Computed values

Ti$_2$Rh$_6$B (No. 225) by r²SCAN → E$_{form}$ -0.73 eV per atom
La$_3$AlGa$_4$SnO$_{14}$ (No. 143) by r²SCAN → E$_{form}$ -2.82 eV per atom
ScCu$_2$Au (No. 59) by r²SCAN → E$_{form}$ -0.40 eV per atom
Ni$_3$(P$_2$O$_7$)$_2$ (No. 2) by r2SCAN+U+rVV10 → E above hull 113 meV per atom, density 3.72 g/cm^3
Ge$_2$ON$_2$ (No. 36), hydrogen at an interstitial site (H$_{\mathrm{i}}$), in the growth that favours it most by r2SCAN with HSE06 band edges → E$_f$(q = +1, E$_F$ = E$_{VBM}$) -1.80 eV, E$_f$(q = -1, E$_F$ = E$_{VBM}$) 5.64 eV
MgSc$_3$S$_4$ (No. 139) by r²SCAN → daylight transmittance of a 10 nm film 81 %, hyperbolic window width 0.32 eV, interband ε$_2$ averaged over 800–2500 nm 16
ZnV3O(PO4)3 (P21) by r2SCAN+U → mean Bader effective charge Q$_B$ of Zn 1.46 e, mean Bader effective charge Q$_B$ of V 2.02 e, mean Bader effective charge Q$_B$ of P 3.89 e, mean Bader effective charge Q$_B$ of O -1.48 e
RbCu$_2$VS$_4$ (No. 40), hydrogen at an interstitial site (H$_{\mathrm{i}}$), in the growth that favours it most by r2SCAN with HSE06 band edges → formation energy (E$_F$ = E$_g$/2) 1.51 eV